Q: What does DFT-r2SCAN give for AsTeTi [Immm]?
A: The unit cell volume (12 atoms) is 243.5 Å³.

Q: What does DFT-PBE give for S₄SnW [Cmmm]?
A: The unit cell volume is 265.3 Å³ and the number of atoms in the cell is 12.